Within GGA-PBEsol, PdRuSi (F-43m) is found to have a cell volume V (Z = 4) of 175.4 Å³.

IrTe6Br3 (R-3c) was studied in r²SCAN+rVV10, where its cell volume V (hexagonal axes) equals 1866 Å³ and its number of atoms in the cell equals 60.

Within GGA-PBEsol, Al$_3$VHf$_2$ (R-3m) is found to have a cell volume V (hexagonal axes) of 304.4 Å³, a number of formula units Z of 3 and a volume per atom of 16.91 Å³.

Al$_2$CuFe (P4/mmm) was studied in r2SCAN meta-GGA, where its cell volume V (4 atoms) equals 50.16 Å³.

Within GGA-PBE, InAl$_5$N$_6$ (P31m) is found to have a cell volume V of 137.0 Å³, a number of formula units Z of 1 and a volume per atom of 11.42 Å³.

Within GGA-PBEsol, CoRh$_8$ (I4/mmm) (remark: doubtful: the run may have ended in a false, metastable or unconverged electronic or spin state) is found to have a cell volume V (Z = 2) of 237.2 Å³ and a volume per atom of 13.18 Å³.

Ni$_4$Si$_3$Ge (Pm) was studied in r2SCAN meta-GGA, where its cell volume V equals 97.98 Å³ and its number of atoms in the cell equals 8.

Ca$_3$Tl$_2$I$_8$ (C2/m) was studied in r²SCAN+rVV10, where its cell volume V equals 1139 Å³, its number of atoms in the cell equals 26 and its volume per atom equals 43.81 Å³.

Al$_2$HfSc$_3$C$_2$ (P3m1) was studied in DFT-LDA, where its cell volume V (Z = 1) equals 131.8 Å³.

Within r2SCAN meta-GGA, ZrSe (P6$_3$/mmc) is found to have a cell volume V (Z = 2) of 79.96 Å³.

Mn6AgZnC2 (Fm-3m) was studied in r2SCAN meta-GGA, where its cell volume V equals 515.6 Å³ and its number of formula units Z equals 4.

TlGaY (P-62m) was studied in GGA-PBE, where its cell volume V equals 218.5 Å³ and its number of formula units Z equals 3.

Within r²SCAN+rVV10, Cs2W(O2)4 (P21/c) is found to have a cell volume V (Z = 4) of 763.0 Å³.

Ba4RuAu (C2/m) was studied in HSE06 hybrid DFT, where its cell volume V (Z = 2) equals 545.8 Å³.

La3CuGe (C2/m) was studied in r2SCAN meta-GGA, where its cell volume V (20 atoms) equals 586.0 Å³ and its volume per atom equals 29.30 Å³.

Within SevenNet-l3i5 (machine-learned potential), Co$_5$Pd (P-6m2) is found to have a cell volume V (Z = 1) of 70.87 Å³ and a volume per atom of 11.81 Å³.

cubic potassium fluorosilicate was studied in SevenNet-l3i5 (machine-learned potential), where its cell volume V equals 562.6 Å³ and its number of formula units Z equals 4.

Within GGA-PBE, RbTaO3 (Amm2) is found to have a cell volume V (10 atoms) of 137.2 Å³.

W2GeSn3 (Cm) was studied in r2SCAN meta-GGA, where its cell volume V (12 atoms) equals 221.3 Å³.

YMg$_3$ (I4/mmm) was studied in GGA-PBEsol, where its cell volume V equals 389.1 Å³, its number of atoms in the cell equals 16 and its volume per atom equals 24.32 Å³.

Mn2FeBe3 (P63/mmc) was studied in r2SCAN meta-GGA, where its cell volume V equals 119.4 Å³ and its number of atoms in the cell equals 12.

NiRh$_2$Mo$_3$ (P-6m2) was studied in HSE06 hybrid DFT, where its cell volume V (Z = 1) equals 83.24 Å³.

Sn$_4$CuAg (P4/mmm) was studied in r²SCAN+D3(BJ), where its cell volume V (6 atoms) equals 140.4 Å³.

Within r²SCAN+rVV10, SrNaKCl$_4$ (Imma) is found to have a cell volume V (Z = 4) of 821.5 Å³.

Within r²SCAN+U, BaCrAs$_2$O$_8$ (C2/m) is found to have a cell volume V (24 atoms) of 339.1 Å³.

WIn$_3$O$_6$ (P-1) was studied in HSE06 hybrid DFT, where its cell volume V (20 atoms) equals 248.0 Å³.

WMo$_3$O$_6$ (R3) was studied in GGA-PBEsol, where its cell volume V (hexagonal axes) equals 311.5 Å³ and its number of formula units Z equals 3.

Within r2SCAN meta-GGA, spinel V$_2$GaO$_4$ is found to have a cell volume V of 584.1 Å³ and a number of atoms in the cell of 56.

Within PET-MAD-S 1.6 (machine-learned potential), ZrSi$_3$Ge$_4$ (P3m1) is found to have a cell volume V (8 atoms) of 184.8 Å³.

Within PET-MAD-S 1.6 (machine-learned potential), Zr3Hf3N8 (Imm2) is found to have a cell volume V of 372.7 Å³ and a number of atoms in the cell of 28.

MgAgSr$_2$ (P2$_1$/m) was studied in HSE06 hybrid DFT, where its cell volume V equals 291.4 Å³, its number of formula units Z equals 2 and its volume per atom equals 36.43 Å³.

Within HSEsol, indium(III) chloride (C2/m) is found to have a cell volume V (16 atoms) of 458.6 Å³.